{"compound": "baddeleyite (zirconia)", "system": "(Hf_Zr + Ta_Zr) complex", "method": "HSE06 hybrid DFT", "binding energy E_b for Hf_Zr[0] + Ta_Zr[+] -> (Hf_Zr–Ta_Zr)[+] (positive if bound) [eV]": 0.01, "binding energy E_b for Hf_Zr[0] + Ta_Zr[0] -> (Hf_Zr–Ta_Zr)[0] (positive if bound) [eV]": 0.00}
{"compound": "α-quartz germanium dioxide", "space_group": "P3_121", "system": "(F_O + Hf_Ge) complex", "method": "r2SCAN meta-GGA", "binding energy E_b for F_O[+] + Hf_Ge[0] -> (F_O–Hf_Ge)[+] (positive if bound) [eV]": 0.48}